First-principles data

mBEEF predicts that TaMo6 intermetallic (Fmmm, no. 69) (remark: doubtful: it includes the strain energy of another functional's geometry) has a ΔE (vs. I4/mmm phase) of 29.91 meV atom⁻¹.